Computed values

HSE06 hybrid DFT run on CdLi₂SiTeSe₃ in Cm finished: atomic volume = 25 Å3/atom
r2SCAN+rVV10 run on RuO₂(100)/Ni(001) interface finished: interfacial cleavage energy = 2.97 J m-2, work of adhesion (capped at twice the metal surface energy) = 2.97 J m-2, Young contact angle θY = 89 °, separation between the metal and substrate slabs = 1.42 angstrom
r2SCAN meta-GGA run on CrSr₃N₄ in Pnma finished: hole mass along the a-axis = 1.5 m_0, b-axis hole effective mass = 1.6 m_0, c-axis hole effective mass = 13 m_0
DFT (PBEsol) run on U₂N₂Te in I4/mmm, [100]–[001] shear strain: +3.6% finished: calculated E_gap = 0.0 eV
r2SCAN meta-GGA run on Fe₂Y₇Te₂ in Imm2 finished: Te 5p PDOS per atom integrated over occupied states = 4.5, occupied Te 5p band center relative to the Fermi level = -4.04 eV
HSE06 hybrid DFT run on NbZr₂O₂N₃ in Cmcm finished: calculated Eg^dir = 2.46 eV, calculated fundamental gap including spin–orbit effects = 2.46 eV, ρ = 5.34 g/cm³, decomposition energy (negative if stable) = 21 meV/atom
DFT (PBEsol) run on CaZrO3 in R-3 finished: incompressibility = 136 GPa; vs measured: CaZrO3 (GdFeO3-type perovskite, Pnma): bulk modulus = 154 GPa (isothermal, from high-pressure compression)
r2SCAN meta-GGA run on Zn₂RhBa₂ in C2/m finished: Ba 5d PDOS at EF (states/eV/Ba atom) = 0.88, Rh 4d PDOS at EF (states/eV/Rh atom) = 0.44, Zn 3d PDOS at EF (states/eV/Zn atom) = 0.008